Computed values

formula & symmetry & case & functional & remark & result \\
\hline
Y₅Ir₂Ga & I4/mcm & - & r²SCAN & - & calculated energy gap 0.00 eV \\
Y₃Au₃Sb₄ & I-43d & vacant antimony site, in the growth that favours it most & r2SCAN with HSE06 band edges & further charges may be stable & formation energy in the +1 charge state with the Fermi level at the valence band maximum 1.54 eV; formation energy in the 0 charge state with the Fermi level at the valence band maximum 2.18 eV; formation energy in the -1 charge state with the Fermi level at the valence band maximum 2.93 eV; formation energy in the -2 charge state with the Fermi level at the valence band maximum 3.85 eV; formation energy in the -3 charge state with the Fermi level at the valence band maximum 4.87 eV \\
YbFeTeO₆ & P-31c & - & r2SCAN+U & - & E above hull 2 meV atom⁻¹; calculated density 6.86 g/cm³; ΔEf with SOC -2.067 eV/atom \\
SrGaPO & P63mc & holes & HSE06 with spin–orbit coupling & - & max. power factor/τ (T = 300 K) 11 ×10¹⁰ W/(m K² s); max. power factor/τ (T = 600 K) 31 ×10¹⁰ W/(m K² s); max. power factor/τ (T = 900 K) 50 ×10¹⁰ W/(m K² s) \\
ternary skutterudite Ge₃Ir₂S₃ & R-3 & oxygen atom occupying a sulfur lattice site, site 18f at 0.03 0.19 0.83 & r2SCAN with HSE06 band edges & - & ZPL energy for hole capture by the -1 charge state 1.25 eV; lattice reorganization energy λ (h⁺ capture, initial q = -1) 0.38 eV; ⟨ħω⟩ (h⁺ capture, initial q = -1) 24 meV; lower bound on the HR factor for hole capture at charge -1 15.9; classical hole capture barrier (q = -1) 0.50 eV; photoluminescence peak energy for radiative recombination of a valence-band hole with the defect in charge state -1 0.87 eV \\
L12 MgAg₃(111) surface & - & outermost layer MgAg₃, subsurface MgAg₃ & r²SCAN & - & electron work function 4.29 eV \\
Zr₄FeCoP₂ & Pm & - & r²SCAN & - & d ln M/d ln V 2.35; bulk modulus B 150 GPa \\
Ni₅Ti(PO₄)₆ & R3 & - & r2SCAN+U & - & density of electronic states at εF 0.18 per eV per atom \\
Zn4MnSe5 & Cm & at 300 K & r²SCAN & - & κ_lat (a axis) 12 W/mK; b-axis lattice thermal conductivity 13 W/mK; κL along c 12 W/mK \\
PaPt₆In & P4/mmm & - & r²SCAN & - & imaginary part of the interband dielectric function at 3 eV 22; imaginary part of the interband dielectric function at 5 eV 13 \\
Ag₂Mg₃F₈ & C2/m & - & r²SCAN & - & vibrational frequency with the highest IR intensity 418 1/cm; infrared intensity IIR of the strongest IR-active phonon 692 km/mol; infrared intensity sum 3030 km/mol; highest infrared-active longitudinal optical mode frequency 575 1/cm \\
Rb₃Na₂ZnF₉ & P-3m1 & - & r²SCAN & - & Curie transition temperature 97 K; TMF 193 K; paramagnetic Curie temperature θp 82 K; magnon band width 681 meV \\
monoclinic Cu2SiS3 & Cc & - & r²SCAN & signs depend on the cell's orientation & piezoelectric matrix element d11 (strain-charge form) 1.2 pC/N; piezoelectric matrix element d12 (strain-charge form) -0.6 pC/N; piezoelectric matrix element d13 (strain-charge form) -0.4 pC/N; piezoelectric matrix element d15 (strain-charge form) 0.8 pC/N; piezoelectric matrix element d24 (strain-charge form) 1.1 pC/N; piezoelectric matrix element d26 (strain-charge form) -1.5 pC/N \\
Ga₂S₃ & Cm & - & r2SCAN+rVV10 shifted to the HSE06 gap & - & calculated E_onset − Eg 0.27 eV; lowest photon energy with direct absorption coefficient α_dir ≥ 10 μm⁻¹ 4.52 eV; direct absorption coefficient at 589 nm 0.00 per μm; ideal solar cell efficiency η (thickness L = 0.5 μm, direct absorption) 4.8 % \\
Na₂ZnSiTe₄ & I-4 & - & MS0 & - & average electron effective mass 1.58 m₀ \\
In2SnO5 & Cmcm & Mg on In's site & r2SCAN with HSE06 band edges & - & zero-phonon line (ZPL) for electron capture at q = 0 1.62 eV; relaxation energy E_rel (electron capture, initial charge 0) 1.06 eV; average vibrational quantum for electron capture by a centre of charge 0 51 meV; S (Huang–Rhys, lower bound) for e⁻ capture at q = 0 20.8; classical energy barrier to non-radiative electron capture by the defect in charge state 0 0.07 eV \\